Calculated properties

CoAl₆ (space group #166)
functional: PBEsol+DMFT
electronic heat capacity coefficient γ: 13.573 mJ/(mol K²)

Hf₂VCN₂ (space group #44)
functional: PBEsol+DMFT
remark: not the ground state
electronic heat capacity coefficient γ: 13.872 mJ/(mol K²)

Ta₅VPdAu (space group #6), m/n superlattice, m = 2, n = 2
functional: PBEsol+DMFT
electronic heat capacity coefficient γ: 43.584 mJ/(mol K²)

HfZr₂CoNi₂Al₃ (space group #38), (001) in-plane biaxial strain of +1%
functional: PBEsol+DMFT
electronic heat capacity coefficient γ: 16.110 mJ/(mol K²)

Ta₃Mo₄ (space group #107)
functional: PBEsol+DMFT
electronic heat capacity coefficient γ: 9.044 mJ/(mol K²)

FeAl (space group #74)
functional: PBEsol+DMFT
electronic heat capacity coefficient γ: 24.10 mJ/(mol K²)

Ni₂SSe (space group #132)
functional: PBEsol+DMFT
electronic heat capacity coefficient γ: 14.292 mJ/(mol K²)

Ni₃AgCoCuSn₂ (space group #6)
functional: PBEsol+DMFT
electronic heat capacity coefficient γ: 22.464 mJ/(mol K²)

CoAg₄Cu₃ (space group #156), (101̄0) in-plane biaxial strain of -0.75%
functional: PBEsol+DMFT
electronic heat capacity coefficient γ: 78.776 mJ/(mol K²)

Ru₅CoNi₂ (space group #139), at 8 GPa
functional: PBEsol+DMFT
electronic heat capacity coefficient γ: 56.216 mJ/(mol K²)

Mo₃VTeSSe₆ (space group #6)
functional: PBEsol+DMFT
electronic heat capacity coefficient γ: 11.06 mJ/(mol K²)

Ti₄V₂CN₅ (space group #156)
functional: PBEsol+DMFT
electronic heat capacity coefficient γ: 11.68 mJ/(mol K²)